Computed values

1. Ba2MnThSe5 (space group Cmc21): r²SCAN antiferromagnetic-to-paramagnetic transition temperature 23 K, T_MF 114 K, paramagnetic Curie temperature θ_p -114 K, magnon energy bandwidth 12 meV, maximum spin-wave velocity 7.9 km s⁻¹
2. CuIn3P2Te2 (space group P-4m2): r2SCAN+rVV10 crystal density 5.46 g/cm3, decomposition energy (negative if stable) 12 meV/atom, cohesive energy of the solid 3.35 eV per atom
3. Ni3SiS4 (space group C2): r²SCAN average Bader volume of Ni 12.7 Å3, average Bader volume of Si 6.3 Å3, average Bader volume of S 22.2 Å3
4. Fm-3m Pt(111)/P6_3/mmc Tc(0001) interface: r2SCAN+rVV10 separation work 5.70 J/m^2, shortest nearest-neighbour distance across the interface 2.70 Å, contact potential difference 1.09 eV
5. corundum-type Mg4Ta2O9 (space group P-3c1), holes: HSE06 + spin-orbit coupling peak τ-scaled power factor σS²/τ at 300 K 14 ×10¹⁰ W/(m K² s), peak τ-scaled power factor σS²/τ at 600 K 19 ×10¹⁰ W/(m K² s), peak τ-scaled power factor σS²/τ at 900 K 18 ×10¹⁰ W/(m K² s)
6. Rb2YScSe4 (space group P2/m): AM05 volume 29 Å^3/atom
7. MnZr2N3 (space group Immm): r²SCAN imaginary part of the interband dielectric function at 0.5 eV 32, imaginary part of the interband dielectric function at 0.75 eV 18, imaginary part of the interband dielectric function at 1 eV 9.6, imaginary part of the interband dielectric function at 1.25 eV 6.0, imaginary part of the interband dielectric function at 1.5 eV 6.1, imaginary part of the interband dielectric function at 2 eV 11
8. Y3ScIn (space group Cmcm): r²SCAN plasma frequency ω_p 1.68 eV, rms band velocity at the Fermi level 2.05 ×10⁵ m/s, electrical resistivity times electron MFP 39.3 ×10⁻¹⁶ Ω m², lowest free-carrier plasma energy 1.09 eV, largest principal plasma frequency 1.93 eV, ρ × λ (best axis) 30.6 ×10⁻¹⁶ Ω m²